Calculated properties

r2SCAN + SOC gives wurtzite-stannite Cu2HgGeS4 (Pmn21) (remark: The undoped crystal's own electrons and holes change the coefficient by 10 μV/K or more up to 10¹⁹ per cm³ at 600 K and up to 10²⁰ at 900 K, and the second set's often at heavier doping and lower temperature too. Those values, of which some even have their sign reversed, hang on the gap, and on giving electrons and holes the same relaxation time. r2SCAN usually makes a gap too narrow. HSE06 gives these bands a gap of 1.18 eV) a undoped Seebeck coefficient (300 K) of -485 μV/K, a undoped Seebeck coefficient (600 K) of -244 μV/K and a undoped Seebeck coefficient (900 K) of -168 μV/K.